Formula; Symmetry; Functional; Remark; Result
Cu2AsO4; I41/amd; r2SCAN+U; -; total magnetization per formula unit 1.00 μ_B
tetragonal Mn2AgSnSe4; I-42m, #121; revTPSS; -; total spin moment 0.01 μB/formula unit
orthorhombic RbPrO2; Cmcm, #63; r2SCAN; 4f moments left out; magnetic moment 0.00 μB/formula unit
orthorhombic Sr2Ni2GeP; Pnma, #62; r2SCAN+rVV10; the magnetic order is undecided; magnetic moment 0.56 μB/formula unit
tetragonal HgIn2SiTe4; I-42m, #121; r2SCAN+rVV10; -; net magnetic moment 0.00 μB/formula unit
rhombohedral Y12ScMg45; R3m, #160; r2SCAN; -; net moment per formula unit 0.00 μB
tetragonal CuZnO2; P-4m2, #115; r2SCAN; -; total magnetization per formula unit 1.00 μ_B
monoclinic Ca2IrInO6; C2/m, #12; r2SCAN; another spin order may be lower; total moment μ_tot 2.0 μB per formula unit
hexagonal HoNi3Be2; P6/mmm, #191; r2SCAN; 4f moments left out; total spin moment 0.00 μB/formula unit
Sr3SnS4; R3m; r2SCAN; -; total magnetic moment 0.00 μB per formula unit
monoclinic Ba2CuTeO6; C2/m, #12; rev-vdW-DF2; in its own antiferromagnetic order; net moment 0.00 μB/formula unit
tetragonal CrCo5Al4; P4/mmm, #123; LDA; -; magnetic moment 0.00 μB per formula unit
rhombohedral RbNaNb2O6; R3m, #160; r2SCAN; -; net moment 0.00 μB/formula unit
hexagonal Ni3Pd; P-6m2, #187; revPBE; another spin order may be lower; magnetic moment 2.28 μB/formula unit
Ni2BeP2; I4/mmm; r2SCAN; -; total moment μ_tot 0.00 μB per formula unit
orthorhombic Ta9S; Amm2, #38; r2SCAN+D4; -; total moment μ_tot 0.00 μB per formula unit